hexagonal Mg₃BN₃, ε_biax = +1.5% in the (0001) plane, all other strains zero
functional: rVV10
lowest optical phonon at the zone centre (negative if imaginary): 54.15 cm⁻¹

(010) Ca₃InN₃ surface [Cmcm], Ca-terminated, with Ca₂N₃ beneath
functional: r²SCAN
tensile surface stress averaged over directions: 1.7 N/m

AgZn₂GaSe₄ [I-42m]
functional: r2SCAN + SOC
undoped conductivity over relaxation time (900 K): 0.0037 ×10¹⁸ per Ω m s

Ag₂In₂Se₃S [C2], Cr_In defect
functional: r2SCAN+rVV10 with HSE06 band edges
zero phonon line (electron capture at charge +1): 0.67 eV
relaxation energy (electron capture at charge +1): 0.25 eV
mean phonon energy (electron capture at charge +1): 26 meV
lower bound on the Huang Rhys factor (electron capture at charge +1): 9.6
classical barrier to nonradiative capture (electron capture at charge +1): 0.18 eV
emission peak if radiative (electron capture at charge +1): 0.43 eV